Simulation summary

monoclinic As1 Mg1 P1 Si1 (No. 9), H in an interstitial position (H_i); r²SCAN with HSE06 band edges; transition level above valence band (+1/-1) 1.26 eV; transition level below conduction band (+1/-1) 0.60 eV
orthorhombic Cu1 Hg2 In1 S4 (No. 31), Li incorporated on the Hg sublattice (Li_Hg); r²SCAN with HSE06 band edges; transition level above valence band (0/-1) 0.03 eV; transition level below conduction band (0/-1) 0.69 eV
triclinic O9 P2 Ti2 (No. 2), Al incorporated on the Ti sublattice (Al_Ti), crystallographic site 2i, (x, y, z) = (0.14, 0.38, 0.31); r²SCAN with HSE06 band edges (remark: further charges may be stable); transition level above valence band (0/-1) 1.55 eV; transition level below conduction band (0/-1) 3.25 eV
hexagonal La2O3, Sr–Zr complex (Sr_La–Zr_La); PBE0 (remark: the host may rearrange around Sr_La–Zr_La(-1)); transition level above valence band (0/-1) 5.25 eV; transition level above valence band (-1/-2) 5.38 eV
triclinic Cl2 Nb1 Se2 (No. 2), vacant Cl site (Va_Cl), crystallographic site 2i, (x, y, z) = (0.42, 0.85, 0.22); DFT-HSE06; transition level above valence band (+1/0) 1.09 eV; transition level below conduction band (+1/0) 0.79 eV; transition level above valence band (0/-1) 1.15 eV; transition level below conduction band (0/-1) 0.73 eV
monoclinic Ag2 Ga2 Se1 Te3 (No. 5), Fe incorporated on the Ga sublattice (Fe_Ga); DD-RSH-CAM; transition level above valence band (0/-1) 0.18 eV; transition level below conduction band (0/-1) 1.39 eV
trigonal N3 Sc1 Y2 (No. 164), vacant N site (Va_N), 2d (1/3, 2/3, z) with z = 0.85; r²SCAN with HSE06 band edges (remark: further charges may be stable; Its formation energy is below zero at every Fermi level, so either the crystal takes up this defect in bulk, or a competing phase that would limit it isn't listed); transition level above valence band (+3/+2) 0.28 eV; transition level below conduction band (+3/+2) 0.71 eV
monoclinic Mg1 O6 P2 (No. 15), Cu incorporated on the Mg sublattice (Cu_Mg), Wyckoff 4c, x = 0.25, y = 0.25, z = 0; DFT-HSE06; transition level above valence band (+1/0) 0.60 eV; transition level below conduction band (+1/0) 7.14 eV; transition level above valence band (0/-1) 4.69 eV; transition level below conduction band (0/-1) 3.05 eV